Calculated properties

With r²SCAN with spin-orbit coupling, by independent particles and with the shift to HSE06's gap, we obtain for monoclinic AgBiW2O8 (silver bismuth tungstate) (space group C2/m, #12) (gap: HSE06, wavelength: 589, thickness: 500) a spread in the absorption edge across light polarizations with SOC of 0.14 eV, an α_SOC(589 nm) of 0 per μm, a maximum theoretical photovoltaic efficiency of a 500 nm thick absorber layer including spin-orbit coupling of 0.9 %, an IPA optical dielectric constant including spin-orbit interaction of 5.23 and a constringence including spin-orbit effects of 19.3.